Simulation summary

formula & space group & method & remark & result \\
\hline
monoclinic K2HOCl & P21/m & DFT (PBEsol) & - & cell volume V 205.4 Å³; number of formula units Z 2; volume per atom 20.54 Å³ \\
trigonal SnZnSeTe & P3m1 & rVV10 & - & cell volume V 245.4 Å³; number of formula units Z 2; volume per atom 30.67 Å³ \\
hexagonal CdTe & - & DFT (PBEsol) & - & cell volume V 136.7 Å³; number of atoms in the cell 4 \\
triclinic C18H10O3S3 & P-1 & r2SCAN+rVV10 & - & cell volume V 736.4 Å³; number of formula units Z 2; volume per atom 10.83 Å³ \\
orthorhombic HgCu2GeS2Te2 & Fmm2 & r2SCAN+SOC & - & cell volume V 771.3 Å³; number of formula units Z 4; volume per atom 24.10 Å³ \\
Pd7B3 & P63mc & DFT (r2SCAN) & - & cell volume V (Z = 2) 246.6 Å³ \\
PbH4 & I-43m & r2SCAN+D3(BJ) & doubtful: two programs disagree under rev-vdW-DF2 & cell volume V (Z = 2) 170.7 Å³; volume per atom 17.07 Å³ \\
orthorhombic Pd3Pt3Lu2 & Pmmm & DFT (PBEsol) & - & cell volume V 130.2 Å³; number of formula units Z 1 \\
tetragonal GaCuGeS4 & I-4 & HSEsol & - & cell volume V (Z = 2) 279.7 Å³ \\
delafossite ScAgO2 & R-3m & DFT (r2SCAN) & - & cell volume V (hexagonal axes, 12 atoms) 165.4 Å³ \\
monoclinic ZrBr4 & P2/c & SevenNet-l3i5+D3(BJ) (machine-learned potential) & - & cell volume V (Z = 2) 323.1 Å³ \\
tetragonal Zr2B & I4/m & DFT (r2SCAN) & - & cell volume V (12 atoms) 197.8 Å³ \\
LaIr3 & R-3m & HSEsol & - & cell volume V (hexagonal axes, Z = 9) 645.1 Å³; volume per atom 17.92 Å³ \\
orthorhombic Bi2La & Cmmm & DFT (PBEsol) & - & cell volume V (Z = 4) 370.7 Å³ \\
trigonal Sn3Hf2S10 & P-3m1 & MACE-MPA-0+D3(BJ) (machine-learned potential) & - & cell volume V 327.8 Å³; number of atoms in the cell 15; volume per atom 21.85 Å³ \\
tetragonal Al5Ni2Co2Rh & P4/mmm & TM & doubtful: the cell isn't fully relaxed & cell volume V (Z = 1) 118.0 Å³; volume per atom 11.80 Å³ \\